Computed values

## CaZrSb (I4/mmm, No. 139)
r2SCAN+rVV10 results
magnetic moment: 0.00 μB/formula unit

## Mn2FeZnN (P4/mmm)
r2SCAN results
magnetic moment: 0.00 μB/formula unit

## MnHf₂N₄ (Fd3̄m, No. 227)
r2SCAN results
magnetic moment: 3.00 μB/formula unit

## MnAlSi (P4/nmm, No. 129)
r2SCAN+rVV10 results
magnetic moment: 0.00 μB/formula unit